{"formula": "Fd-3m LiGa(111) on P63/mmc AuSn(0001)", "xc": "r2SCAN+rVV10", "minimum interfacial distance [angstrom]": 2.49, "contact potential difference [eV]": -1.62}
{"formula": "CaAg₂Si₂", "sg": "P4/nmm", "xc": "r²SCAN", "distance between the nearest silver and silicon atoms [angstrom]": 2.46, "distance between the nearest calcium and silicon atoms [angstrom]": 3.20}
{"formula": "GaAl4Sb5", "sg": "Imm2", "case": "at 300 K", "xc": "r2SCAN+rVV10", "a-axis lattice thermal conductivity of a single 100 nm grain [W/m-K]": 12, "intragrain lattice thermal conductivity along b for a grain size of 100 nm [W/m-K]": 7.0, "lattice thermal conductivity along the c axis within a single 100 nm grain [W/m-K]": 9.2}
{"formula": "CuGa₄AlTe₈", "sg": "P4̄2m", "xc": "r²SCAN", "remark": "doubtful", "directionally averaged hole effective mass (harmonic mean) [mₑ]": 0.790}
{"formula": "Y₄SiCBi", "sg": "Cmcm", "xc": "r²SCAN", "unsigned quadrupole coupling constant (QCC) of Bi [MHz]": 222, "Bi NQR frequency ν_NQR (highest line) [MHz]": 36.9}
{"formula": "NaGaTe₂", "sg": "P4̄m2", "case": "+1% equibiaxial strain in (001), other strain components zero", "xc": "PBE0", "E_onset (α = 10 μm⁻¹) [eV]": 3.447, "reflectivity R(λ = 589 nm) [%]": 19.19, "n at 589 nm": 2.554, "Im(ñ) at 589 nm": 0.105, "n at 193 nm": 2.448, "Im(ñ) at 193 nm": 1.636}
{"formula": "chalcopyrite ZnSiP2", "sg": "I-42d", "xc": "G0W0 from r2SCAN", "computed smallest vertical QP gap minus fundamental QP gap (G₀W₀ without e–h interaction) [eV]": 0.00}
{"formula": "La₂Mg₃Ag₄", "sg": "Cmce", "xc": "r²SCAN", "optical reflectivity R at 450 nm [%]": 59, "optical reflectivity R at 550 nm [%]": 66, "optical reflectivity R at 633 nm [%]": 70, "optical reflectivity R at 650 nm [%]": 70}
{"formula": "Ca2Pt2GaGe3", "sg": "Cm", "xc": "r²SCAN", "elastic shear modulus [GPa]": 34.7, "elastic modulus (E) [GPa]": 88.7, "Poisson's ratio": 0.28, "ρ_calc [g/cc]": 8.28, "bulk modulus (K) [GPa]": 51.9, "universal elastic anisotropy index": 2.5}
{"formula": "Sn₄TeSe₄", "sg": "I4/m", "xc": "r2SCAN+rVV10", "bare Drude plasma energy [eV]": 3.67, "minimum Drude plasma frequency over polarization directions [eV]": 3.49, "lowest plasmon energy [eV]": 15.86, "solar absorptivity of the opaque material [%]": 51, "daylight transmission at 10 nm thickness [%]": 17, "hyperbolic bandwidth [eV]": 0.00}
{"formula": "Ca7Tl2PbN2", "sg": "Cmmm", "xc": "r²SCAN", "density of states at the Fermi level with spin-orbit coupling [per eV per atom]": 0.38}
{"formula": "Pb₅Bi₂Po₂S₆", "sg": "P3̄m1", "xc": "r2SCAN+rVV10", "E_above_hull [meV atom⁻¹]": 2, "cohesive energy Ec [eV/atom]": 3.46, "ρ_calc [g/cc]": 8.04, "formation energy per atom including spin-orbit coupling [eV/atom]": -0.418}
{"formula": "film of LaN(100) on Bi₂Te₂Se(0001)", "xc": "r2SCAN+rVV10", "work of interfacial separation [J/m2]": 0.57, "minimum interfacial distance [angstrom]": 3.15}
{"formula": "Mg₂HgCdS₄", "sg": "I4̄2m", "xc": "r²SCAN", "avg. Bader charge (Mg) [e]": 1.68, "avg. Bader charge (Hg) [e]": 0.59, "avg. Bader charge (Cd) [e]": 0.94, "avg. Bader charge (S) [e]": -1.22}
{"formula": "Mg₂ThS₄", "sg": "Pnma", "xc": "HSE", "computed Eg [eV]": 1.84}
{"formula": "Pd₂Si contact on AlGaAs₂(110)", "xc": "r²SCAN", "energy per unit interface area [J/m2]": 1.01}
{"formula": "Cs₄Na₂BiAs", "sg": "P6̄m2", "xc": "r2SCAN+rVV10 shifted to the HSE06 gap", "ordinary-ray index of refraction at a wavelength of 589 nm": 2.93, "c-axis refractive index at 589 nm": 3.27}
{"formula": "ordered AlP₀.₂₅As₀.₇₅", "sg": "Pm", "case": "neutral vacant arsenic site (Va_As) (site 3 of 3), supercell of 32 atoms", "xc": "TASK", "total spin magnetic moment of the cell [μB]": 0.986, "largest single-site spin moment (m_max) [μB]": 0.104}
{"formula": "CuMnPu₂O₈", "sg": "Cmmm", "xc": "r2SCAN+U", "computed minimum direct band gap [eV]": 0.32, "computed Eg (with SOC) [eV]": 0.17}
{"formula": "LaIr2Si2", "sg": "I4/mmm", "xc": "r²SCAN", "E_form [eV/atom]": -1.12}
{"formula": "Ag2CdSiS4", "sg": "I-42m", "xc": "r2SCAN + spin-orbit coupling", "intrinsic thermopower at 900 K [uV/K]": -575}
{"formula": "CsUPo₂", "sg": "P6₃/mmc", "xc": "r2SCAN+rVV10", "magnetic moment per atom [μB per atom]": 0.75}
{"formula": "Co₅Ni", "sg": "Cm", "xc": "r2SCAN + spin-orbit coupling", "magnetocrystalline anisotropy constant [MJ/m³]": 0.40, "E_MAE [meV per magnetic atom]": 0.027, "magnetocrystalline anisotropy field μ₀H_A [T]": 0.57, "magnetic hardness parameter κ": 0.40, "theoretical maximum energy product [kJ/m³]": 541, "spin-only magnetisation [T]": 1.76}
{"formula": "PbGaO₂Cl", "sg": "P2₁/m", "xc": "r2SCAN+rVV10", "principal EFG component Vzz at the Cl site [×10²¹ V/m²]": 14.5, "Cl quadrupolar asymmetry parameter ηQ": 0.08, "unsigned quadrupole coupling constant (QCC) of Cl [MHz]": 28.7, "Cl NQR frequency ν_NQR (highest line) [MHz]": 14.4}